First-principles data

[HSE06] Mg₂GeSiAs₄ (No. 121): ΔE_f = -0.30 eV atom⁻¹
[r2SCAN] Sr₂Pt₃Ge₅ (No. 72): ΔE_f = -0.76 eV atom⁻¹
[r2SCAN+rVV10] K₂CeMgS₄ (No. 10): ΔE_f = -1.78 eV atom⁻¹
[r2SCAN+U+rVV10] FeSbO₂Cl (No. 1): ΔE_f = -1.41 eV atom⁻¹